First-principles data

compound  space group  theory  unsigned error in the DFT E_form relative to RPA [eV per atom]
HfZr2Se6  P-3m1  derived from r2SCAN and from the RPA on formation and cohesion (on r2SCAN's orbitals)  0.079